Calculated properties

BiIn<sub>2</sub>Se<sub>5</sub> [C2/m, No. 12], treated as non-magnetic by r2SCAN+rVV10 → density 6.57 g/cm³, cohesive energy 3.21 eV/atom
AgPdNbO<sub>4</sub> [Pmna, No. 53] by DFT-r2SCAN → density 6.94 g/cm³, energy above competing phases 77 meV/atom, cohesive energy 5.12 eV/atom
MgZn<sub>5</sub>S<sub>4</sub>Se<sub>2</sub> [P3m1, No. 156] by DFT-r2SCAN → density 4.176 g/cm³, mean distance to the nearest neighbour 2.358 Å, lattice constant a 3.904 Å, lattice constant c 19.20 Å, mean distance from the Mg site to its 4 nearest neighbours 2.454 Å
Rb<sub>2</sub>Ti<sub>4</sub>O<sub>9</sub> [C2/m, No. 12] by r2SCAN+U → density 4.00 g/cm³, energy above competing phases -7 meV/atom